Compound  Space group  Theory  Result
ScIn2CrO6  R3  r2SCAN+U  mean onsite force constant of the scandium atoms 247 N/m; mean onsite force constant of the indium atoms 259 N/m; mean onsite force constant of the chromium atoms 341 N/m; mean onsite force constant of the oxygen atoms 198 N/m
barium manganese hafnium oxide (Ba4Mn3HfO12)  No. 166  r2SCAN+U  mean onsite force constant of the barium atoms 101 N/m; mean onsite force constant of the manganese atoms 455 N/m; mean onsite force constant of the hafnium atoms 353 N/m; mean onsite force constant of the oxygen atoms 187 N/m
thallium actinium plutonium oxide (Tl2AcPu3O12)  No. 166  DFT-r2SCAN  mean onsite force constant of the thallium atoms 26 N/m; mean onsite force constant of the actinium atoms 126 N/m; mean onsite force constant of the plutonium atoms 732 N/m; mean onsite force constant of the oxygen atoms 155 N/m
yttrium manganese tin oxide (Y2MnSnO6)  No. 146  r2SCAN+U  mean onsite force constant of the yttrium atoms 230 N/m; mean onsite force constant of the manganese atoms 131 N/m; mean onsite force constant of the tin atoms 416 N/m; mean onsite force constant of the oxygen atoms 174 N/m
yttrium cobalt boride (YCo4B4)  No. 137  DFT-r2SCAN  mean onsite force constant of the yttrium atoms 177 N/m; mean onsite force constant of the cobalt atoms 227 N/m; mean onsite force constant of the boron atoms 185 N/m
lithium manganese fluoride (Li2MnF5)  No. 15  r2SCAN+U  mean onsite force constant of the lithium atoms 54 N/m; mean onsite force constant of the manganese atoms 431 N/m; mean onsite force constant of the fluorine atoms 121 N/m
ordered Cd0.5Zn0.5Te  No. 160  r2SCAN+rVV10  mean onsite force constant of the cadmium atoms 88 N/m; mean onsite force constant of the zinc atoms 75 N/m; mean onsite force constant of the tellurium atoms 112 N/m
CoMnV4O12  P1  r2SCAN+U  mean onsite force constant of the cobalt atoms 143 N/m; mean onsite force constant of the manganese atoms 137 N/m; mean onsite force constant of the vanadium atoms 748 N/m; mean onsite force constant of the oxygen atoms 247 N/m
scacchite (MnCl2)  -  r2SCAN+U+rVV10  mean onsite force constant of the manganese atoms 92 N/m; mean onsite force constant of the chlorine atoms 73 N/m
praseodymium zirconium fluoride (PrZr3F15)  No. 160  DFT-r2SCAN  mean onsite force constant of the praseodymium atoms 288 N/m; mean onsite force constant of the zirconium atoms 434 N/m; mean onsite force constant of the fluorine atoms 123 N/m
tungsten chloride (WCl3)  No. 1  r2SCAN+U+rVV10  mean onsite force constant of the tungsten atoms 291 N/m; mean onsite force constant of the chlorine atoms 120 N/m
strontium terbium oxide (SrTb2O4)  No. 62  DFT-r2SCAN  mean onsite force constant of the strontium atoms 113 N/m; mean onsite force constant of the terbium atoms 245 N/m; mean onsite force constant of the oxygen atoms 143 N/m